Calculated properties

1. InSiS3 (P-31m): r2SCAN + SOC σ/τ at zero doping and T = 900 K 0.00030 ×10¹⁸ per Ω m s
2. Na3Pr2YO6(001) slab (C2/c): r2SCAN+rVV10 (remark: 4f levels left out) surface electron affinity E_ea calculated with a semilocal XC functional 0.13 eV, surface semi-local DFT ionization potential (IP) 4.58 eV
3. Pd3S (Cmcm), -1.5% strain applied along the [100] axis: HSE06 computed band gap 0.00 eV
4. V3Zn (Cmmm): r2SCAN G-modulus 47 GPa, elastic modulus (E) 126 GPa
5. Y4Ti3GeO14 (R-3m): r2SCAN energy above hull (E_hull) 6 meV/atom, energy of cohesion 6.82 eV/atom, mass density 5.20 g/cm³
6. La2Pd4Ga3Bi (P-4m2): r2SCAN color coordinate L* 81, a* value -2, CIE b* 18, CIELAB chroma 18
7. Ca2Pt3Al9 (Cmcm): r2SCAN imaginary dielectric function ε_2 (interband only) at 3 eV 23, imaginary dielectric function ε_2 (interband only) at 5 eV 7.2
8. schiavinatoite (NbBO4), holes: r2SCAN + SOC absolute Seebeck coefficient S(T = 300 K) at doping level N = 1e+18 cm⁻³ 636 μV/K, absolute Seebeck coefficient S(T = 300 K) at doping level N = 1e+19 cm⁻³ 438 μV/K, absolute Seebeck coefficient S(T = 300 K) at doping level N = 1e+20 cm⁻³ 243 μV/K, absolute Seebeck coefficient S(T = 300 K) at doping level N = 1e+21 cm⁻³ 78 μV/K
9. Al5C3N (P63mc): r2SCAN + SOC (remark: The undoped crystal's own electrons and holes change the coefficient by 10 μV/K or more up to 10¹⁸ per cm³ at 900 K, and the second set's often at heavier doping and lower temperature too. Those values hang on the gap, and on giving electrons and holes the same relaxation time. r2SCAN usually makes a gap too narrow. HSE06 gives these bands a gap of 1.62 eV) Seebeck coefficient S_a of the undoped material at 600 K -649 μV/K, Seebeck coefficient S_a of the undoped material at 900 K -438 μV/K
10. Ag2BiSbSe4 (I-4m2): r2SCAN bandgap calculated with spin–orbit coupling (SOC) 0.00 eV
11. WV4 (I4/m): BEEF-vdW near-Fermi-level density of states (DOS, window half-width ≈ 0.2 eV) 1.420 states/eV per atom
12. ScTi2PtN(100) slab (I4/mcm), 5.7 Å slab: PBEsol specific surface energy 2.11 J/m²
13. ZnCrTiS4 (Imma): r2SCAN computed band gap 0.06 eV
14. MnRu4Ga3 (I4/mmm): r2SCAN electron occupation of the 3d subshell per manganese atom 5.5, E_F-referenced center of mass of the occupied Mn 3d partial DOS -2.71 eV, electron occupation of the 4d subshell per ruthenium atom 7.4, E_F-referenced center of mass of the occupied Ru 4d partial DOS -2.27 eV, electron occupation of the 4s subshell per gallium atom 1.0, E_F-referenced center of mass of the occupied Ga 4s partial DOS -7.42 eV
15. CuWO3F2 (P21/m), calculated at 300 K: r2SCAN lattice contribution to the thermal conductivity along a within one grain of size 100 nm 4.0 W/mK, intragranular κ_lat along the b axis (grain size 100 nm) 2.2 W/mK, lattice thermal conductivity along the c axis within a single 100 nm grain 3.7 W/mK
16. K2LiTlSb2 (Ibam): r2SCAN+rVV10 color coordinate L* 64, a* value 4, CIE b* 1, CIELAB chroma 4